Simulation summary

compound & symmetry & functional & result \\
\hline
BaZnSnS₄ & Fdd2 & r²SCAN and r²SCAN+rVV10 & refractive indices for light polarised (along a) 2.232; refractive indices for light polarised (along b) 2.101; refractive indices for light polarised (along c) 2.315 \\
LiNbO3-type ZnGeO₃ & R3c & r2SCAN meta-GGA & refractive indices for light polarised (across c) 2.080; refractive indices for light polarised (along c) 2.055 \\
TlAgTeO₃ & Iba2 & r²SCAN and r²SCAN+rVV10 & refractive indices for light polarised (along a) 2.305; refractive indices for light polarised (along b) 2.322; refractive indices for light polarised (along c) 2.352 \\
MgZnTi₂O₆ & R3 & r2SCAN meta-GGA & refractive indices for light polarised (across c) 2.283; refractive indices for light polarised (along c) 2.037 \\